DFT results

Within r²SCAN, tetragonal ordered K0.2Li0.8I (space group I-4, #82) is found to have a volume of the conventional unit cell (20 atoms) of 744.0 Å³.

Within GGA-PBEsol, orthorhombic ordered Pt2Al0.5Ga0.5 (space group Pmc21, #26) is found to have a volume of the conventional unit cell of 175.1 Å³ and a number of atoms in the cell of 12.

Within SevenNet-0+D3(BJ) (machine-learned potential), monoclinic GeSiO4 (space group P21/c, #14) is found to have a volume of the conventional unit cell of 104.2 Å³ and a number of formula units Z of 2.

Within r²SCAN, Ta2Ru5B2As (space group P4/mbm) is found to have a volume of the conventional unit cell of 254.4 Å³ and a number of formula units Z of 2.